Crystal; Symmetry; Method; Electron m* at 19° relative to [110] [m0]; Electron m* at 13° relative to [1−1−1] [m0]; Electron m* at 18° relative to [101] [m0]
triclinic Sm(NH2SO3)3·2H2O; P-1; r2SCAN+rVV10; 0.76; 0.81; 1.0